{"compound": "Th2CO", "space_group": "R-3m, No. 166", "method": "DFT-r2SCAN", "unit cell volume (hexagonal axes, 12 atoms) [Å³]": 213.4}
{"compound": "CdTl6I2Br6", "space_group": "Fm-3m, No. 225", "method": "r²SCAN+rVV10", "volume of the unit cell [Å³]": 2380, "number of atoms in the cell": 60}